{"compound": "ordered Mg0.5Cd0.5Se", "space_group": "P-4m2", "system": "-3.6% equibiaxial strain in (001), other strain components zero", "method": "HSEsol", "calculated band gap Eg [eV]": 2.5}
{"compound": "Ti2W7", "space_group": "P-3m1", "system": "+2.4% uniaxial strain along [1-100]", "method": "MS0", "calculated band gap Eg [eV]": 0.0}
{"compound": "SrMgSSe", "space_group": "R3m", "method": "GLLB-SC", "calculated band gap Eg [eV]": 4.7}
{"compound": "SiS2", "space_group": "I4/mcm", "method": "HSE06", "calculated band gap Eg [eV]": 0.0}
{"compound": "(100) Sc3AuO6 surface", "space_group": "P-1", "system": "9.6 Å thick", "method": "N12-SX", "calculated band gap Eg [eV]": 3.9}
{"compound": "Pd2CuGe", "space_group": "Pmmn", "system": "at the lattice parameters of Pd2CuSn", "method": "LDA", "calculated band gap Eg [eV]": 0.0}
{"compound": "BiSb3STe5", "space_group": "Pm", "method": "TM", "calculated band gap Eg [eV]": 0.2}
{"compound": "RhPt2Ge3", "space_group": "R-3c", "method": "r2SCAN", "calculated band gap Eg [eV]": 0.0}